With DFT-r2SCAN, we obtain for Ge1 Si2 Ti6 (P-62m) a ρλ product along the least favorable axis of 50.9 ×10⁻¹⁶ Ω m².
With DFT-r2SCAN, we obtain for Mg1 Pd12 Ti6 (R-3) a ρλ product along the least favorable axis of 38.3 ×10⁻¹⁶ Ω m².
With DFT-r2SCAN, we obtain for Ge1 Nb9 Ni4 (I4/mcm) a ρλ product along the least favorable axis of 29.8 ×10⁻¹⁶ Ω m².
With DFT-r2SCAN, we obtain for In1 Mg1 Sc3 (Cmcm) a ρλ product along the least favorable axis of 38.1 ×10⁻¹⁶ Ω m² and a spin polarization of the current of 1 %.
With DFT-r2SCAN, we obtain for Ge3 La1 Ni5 (Cmcm) a ρλ product along the least favorable axis of 25.2 ×10⁻¹⁶ Ω m².
With r²SCAN+rVV10, we obtain for Cr2 Te4 Ti1 (C2/m) a ρλ product along the least favorable axis of 206 ×10⁻¹⁶ Ω m² and a spin polarization of the current of 100 %.
With DFT-r2SCAN, we obtain for Zr3Nb (Cmcm) a ρλ product along the least favorable axis of 17.0 ×10⁻¹⁶ Ω m².
With DFT-r2SCAN, we obtain for Ag2 Mn3 S6 (C2/m) a ρλ product along the least favorable axis of 102 ×10⁻¹⁶ Ω m² and a spin polarization of the current of 100 %.
Calculations on Fe4Ni15Cu (P4/mmm) with DFT-r2SCAN yield a ρλ product along the least favorable axis of 11.5 ×10⁻¹⁶ Ω m² and a spin polarization of the current of 74 %.
Calculations on Au4 Ga1 Hf1 (Cmmm) with DFT-r2SCAN yield a ρλ product along the least favorable axis of 37.8 ×10⁻¹⁶ Ω m².
Calculations on Co2PdPt (Cmmm) with DFT-r2SCAN yield a ρλ product along the least favorable axis of 9.70 ×10⁻¹⁶ Ω m² and a spin polarization of the current of 32 %.
With DFT-r2SCAN, we obtain for La1 P1 S1 Y1 (R3m) a ρλ product along the least favorable axis of 18.8 ×10⁻¹⁶ Ω m².
Calculations on Ge1 La1 Pd4 (Cmmm) with DFT-r2SCAN yield a ρλ product along the least favorable axis of 24.2 ×10⁻¹⁶ Ω m².
Calculations on Ni1 Sn8 Y4 (Pmm2) with DFT-r2SCAN yield a ρλ product along the least favorable axis of 76.5 ×10⁻¹⁶ Ω m².
With DFT-r2SCAN, we obtain for Cu1 Fe6 Pd12 (R-3) a ρλ product along the least favorable axis of 14.0 ×10⁻¹⁶ Ω m² and a spin polarization of the current of 83 %.
With DFT-r2SCAN, we obtain for Au6 Pd12 Sb1 (R-3) a ρλ product along the least favorable axis of 16.6 ×10⁻¹⁶ Ω m².